Simulation summary

With DFT-r2SCAN, we obtain for La₆NbNi [P4/nmm] a volumetric mass density of 6.26 g/cm3, a cohesive energy Ec of 4.35 eV per atom and a DOS at the Fermi level of 1.07 per eV per atom.
With r2SCAN+rVV10 and r2SCAN, we obtain for BaGeAs2 [I-42d] a highest longitudinal piezoelectric constant e of 0.44 C/m², a piezoelectric coefficient d33 maximized over crystal orientation of 9.5 pC/N, a largest shear piezoelectric modulus d of 29.5 pC/N, a hydrostatic piezoelectric strain coefficient (magnitude) of 0.0 pC/N, an effective g33 along the optimum direction of 55.6 mV m/N and a max. thickness-mode k² of 1.8 %.
With r2SCAN with HSE06 band edges, we obtain for Al_{Zr} in Ca₂HfZrO₆ [P2₁/c] (at the chemical potential limit most favorable to the defect) a formation energy ΔEf with the Fermi level at the center of the bandgap of 0.27 eV.
Calculations on ZrPb2S3Se3 [P3m1] with rVV10 yield a formation energy per atom of -0.57 eV per atom.